Simulation summary

Compound	Space group	Method	Result
CaPdCu	Imma, No. 74	GGA-PBEsol	unit cell volume 207.1 Å³; number of formula units Z 4
MgZnPI	Pmm2, No. 25	LDA	unit cell volume 107.3 Å³; number of atoms in the cell 4
antifluorite Mg<sub>2</sub>Sn	Fm-3m, No. 225	r²SCAN	unit-cell volume (Z = 4) 308.7 Å³; volume per atom 25.72 Å³
CaMn(C<sub>3</sub>H<sub>2</sub>O<sub>4</sub>)<sub>2</sub>·4H<sub>2</sub>O	C2/c, No. 15	r2SCAN+U+rVV10	conventional cell volume 1167 Å³; number of formula units Z 4
V<sub>2</sub>Ru	I4/mmm, No. 139	r²SCAN	cell volume (6 atoms) 79.14 Å³
Ag<sub>7</sub>Al<sub>3</sub>	C2/m, No. 12	SevenNet-l3i5 (machine-learned potential)	conventional cell volume (Z = 2) 344.2 Å³
cubic BaZrO<sub>3</sub>	Pm-3m, No. 221	LDA	cell volume V (Z = 1) 71.64 Å³
HfSnSi<sub>2</sub>O<sub>8</sub>	Pmmm, No. 47	GGA-PBEsol	unit cell volume 122.9 Å³; number of atoms in the cell 12